Computed values

HSE06 hybrid DFT predicts that Ti4W3Al [Pmmm, No. 47] has a unit cell volume (Z = 1) of 127.4 Å³. HSE06+D3 gives A15 Ti3Ir [Pm-3n] a volume of the conventional unit cell of 118.1 Å³ and a number of formula units Z of 2. HSE06 hybrid DFT gives Hg3Mo2O9 [P2_1/m, No. 11] a unit cell volume of 596.7 Å³ and a number of formula units Z of 2. bond-order (force field) predicts that zinc-blende CdTe [F-43m] has a conventional cell volume of 272.7 Å³ and a number of atoms in the cell of 8. SevenNet-l3i5 (machine-learned potential) predicts that LiAu3O2 [R-3m, No. 166] has a unit cell volume (hexagonal axes, 18 atoms) of 292.9 Å³. DFT (PBEsol) gives CoMoAs2 [P63/mmc] a unit cell volume (8 atoms) of 116.2 Å³. r2SCAN meta-GGA gives HfPtAu7 [Imm2, No. 44] a cell volume V of 316.9 Å³ and a number of formula units Z of 2. r2SCAN meta-GGA gives LiB6C [Immm, No. 71] a cell volume of 222.7 Å³ and a number of atoms in the cell of 32. r²SCAN+D3(BJ)-ATM predicts that RbCl (rubidium chloride) [R3m, No. 160] has a unit cell volume (hexagonal axes) of 424.5 Å³, a number of atoms in the cell of 12 and a volume per atom of 35.38 Å³. r²SCAN+rVV10 gives ScSbSe3 [R3m, No. 160] a conventional cell volume (hexagonal axes, Z = 3) of 383.1 Å³. r2SCAN meta-GGA gives SrPt2Zn4 [P4_2/mnm, No. 136] a unit cell volume (14 atoms) of 247.2 Å³. r2SCAN meta-GGA predicts that TiFeAl2 [F-43m, No. 216] has a unit cell volume of 219.8 Å³, a number of atoms in the cell of 16 and a volume per atom of 13.74 Å³.